Computed values

Task: estimate the r2SCAN+rVV10 result for RbScHf2O6 (P3m1).
Answer: net moment per formula unit 0.00 μB

Task: estimate the DFT-HSE06 result for orthorhombic Lu2BaO4 (Pnma).
Answer: net moment per formula unit 0.00 μB